ordered Na1.5Li0.5ZnH4 in P-3m1, trigonal / r²SCAN shifted to the HSE06 gap / ordinary-ray index of refraction at a wavelength of 589 nm 1.88 / index of refraction for c-polarized light (589 nm) 1.86
Au2 Ga1 Y3 in P4/mmm, tetragonal / PET-OMat-S (machine-learned potential) / C44 36.72 GPa / isotropic Poisson ratio (VRH) 0.320 / isotropic aggregate VP 3.631 km s⁻¹ / polycrystalline transverse sound velocity 1.867 km s⁻¹ / elastic-constant Debye temperature TD 218.2 K
C11H10Cl2N2NiO in P-1 / r²SCAN+rVV10 shifted to the HSE06 gap / n∞ 1.81 / optical permittivity ε_opt 3.27 / index of refraction at 589 nm 1.86 / birefringence Δn at long wavelengths 0.235 / refractive-index anisotropy at 589 nm 0.277 / lowest photon energy with direct absorption coefficient α_dir ≥ 1 μm⁻¹ 3.17 eV
Zn2GaO2N in Cmc21 / r²SCAN with independent particles and HSE06's gap, at 589 nm / double refraction at 589 nm (if that is longer than the direct-gap wavelength) 0.037 / sub-direct-gap refractive index n(589 nm) 2.14
Ba1 Li2 O4 Si1 in I-42m, tetragonal, under biaxial strain of +2% in the (100) plane, other dimensions fixed / B3PW91 / calculated bandgap energy 6.52 eV
Nb3 S6 Y1 in P63/mcm, hexagonal, (10-11) facet, terminated by a half-occupied layer of Nb, with S, S, Nb, S and Y beneath, from the bulk band edges / HSE06 hybrid DFT / E_vac − E_VBM 4.40 eV
Ce3 O10 Ra4 in I4/mmm, tetragonal / r2SCAN meta-GGA / formation energy from the elements -3.27 eV/atom
Co1 Ni3 in P-6m2, hexagonal / N12 (remark: doubtful: the average over energy may be far from the value at the Fermi level itself, and can even change the other way) / DOS within ~0.2 eV of EF 1.472 states/eV per atom
TeO2 (101) on SiC (110) (F-43m) / r²SCAN+rVV10 with HSE06 band edges / ΔEv (TeO2 relative to SiC) -1.30 eV / ΔEc (TeO2 relative to SiC) 0.599 eV
Y12Hf15N28 in R3m / r2SCAN meta-GGA / bulk modulus K 221 GPa
Ca1 F6 He2 Sn1 in Fm-3m, cubic / GGA-PBEsol / lowest zone-center optical phonon frequency (negative if imaginary) 41.38 1/cm / average high-frequency dielectric constant 1.972 / isotropically averaged refractive index n(λ → ∞) 1.404 / double refraction (ne − no) 0.000
Ag2CdGeS4 in I-4, (110) surface / r²SCAN+rVV10 / surface energy σ 0.63 J m⁻²
Bi3 O2 S3 in I4/mmm, tetragonal / r²SCAN + spin-orbit coupling (remark: The undoped crystal's own electrons and holes change the coefficient by 10 μV/K or more up to 10¹⁹ per cm³ at 300 K, up to 10²⁰ at 600 K and up to 10²¹ at 900 K, and the second set's often at heavier doping and lower temperature too. Those values, of which some even have their sign reversed, hang on the gap, and on giving electrons and holes the same relaxation time. r2SCAN usually makes a gap too narrow. HSE06 gives these bands a gap of 0.36 eV) / undoped electrical conductivity over relaxation time along the a axis at 300 K 1.3 ×10¹⁸ per Ω m s / undoped electrical conductivity over relaxation time along the a axis at 600 K 7.4 ×10¹⁸ per Ω m s / undoped electrical conductivity over relaxation time along the a axis at 900 K 15 ×10¹⁸ per Ω m s
Ba2 Nb1 O6 U1 in C2/m, monoclinic / HSE06 hybrid DFT / magnitude of the largest U magnetic moment within atomic spheres 1.68 Bohr magnetons / magnitude of the largest Nb magnetic moment within atomic spheres 0.45 Bohr magnetons
Ti2InN MAX phase / r2SCAN meta-GGA / temperature derivative of thermal pressure in the a direction at 300 K 4.1 MPa/K / ∂Pb/∂T at constant strain at 300 K 4.1 MPa/K / thermal pressure coefficient along the c axis at 300 K 3.4 MPa/K
Bi1 In2 in Fm-3m, cubic / GGA-PBEsol / DOS within ~0.2 eV of EF 0.714 states/eV per atom
Y2ScAlN4 in C2/m / DFT-LDA / volume per atom 11.8 Å³ per atom
Cu1 O5 S2 in C2/c, monoclinic / r²SCAN+rVV10 / bulk modulus K 23 GPa
Br4 Ce1 H2 La1 in P-6m2, hexagonal / r²SCAN+rVV10 shifted to the HSE06 gap / ordinary-ray index of refraction at a wavelength of 589 nm 1.92 / index of refraction for c-polarized light (589 nm) 1.85
ordered Zr0.5Ti0.5O2 in Cmmm, orthorhombic / r2SCAN meta-GGA / average QTAIM atomic volume of Zr 9.9 Å³ / average QTAIM atomic volume of Ti 7.1 Å³ / average QTAIM atomic volume of O 13.2 Å³
As1 F1 Mn1 Sr1 in P4/nmm, tetragonal / r2SCAN meta-GGA / shear modulus of elasticity 36 GPa / modulus of elasticity 90 GPa
BaHCl (001) covered by Mg2Si (110) / r²SCAN+rVV10 / work of separation (WoS) 0.626 J m⁻² / smallest cross-interface atomic separation 2.59 Å / interface dipole barrier 1.18 eV
Ca3 O5 Si1 in P63mc, hexagonal / r2SCAN meta-GGA / net magnetization 0.00 μB/atom
ordered YAl0.5Ga0.5O2S in I4mm, tetragonal / BEEF-vdW / polycrystalline transverse sound velocity 3.726 km s⁻¹ / elastic-constant Debye temperature TD 495.4 K